First-principles data

| compound | space group | system | theory | calculated band gap [eV] |
|---|---|---|---|---|
| SrCaIr3Rh | R3m | - | DFT (r2SCAN) | 0.00 |
| YBrClI | P-1 | +1% axial strain along [010] at fixed cross-section | RS-DDH | 4.27 |
| Mn4Pd5Au | C2/m | - | DFT (r2SCAN) | 0.00 |
| Y7InSe5 | Cmcm | - | hybrid DFT (HSE06) | 0.00 |